Calculated properties

K2LiTiP2 (Ibam, No. 72); r2SCAN meta-GGA; avg. Bader vol. (K): 22.8 Å³; avg. Bader vol. (Li): 3.9 Å³; avg. Bader vol. (Ti): 12.1 Å³; avg. Bader vol. (P): 40.8 Å³
HfTa2B4 (Immm, No. 71); r2SCAN meta-GGA; avg. Bader vol. (Hf): 11.0 Å³; avg. Bader vol. (Ta): 13.1 Å³; avg. Bader vol. (B): 9.3 Å³
Ba8PtAg2 (C2/m); r2SCAN meta-GGA; avg. Bader vol. (Ba): 49.3 Å³; avg. Bader vol. (Pt): 50.3 Å³; avg. Bader vol. (Ag): 56.1 Å³
Ti3Pd2Cu (Cmmm, No. 65); r2SCAN meta-GGA; avg. Bader vol. (Ti): 11.1 Å³; avg. Bader vol. (Pd): 20.5 Å³; avg. Bader vol. (Cu): 15.9 Å³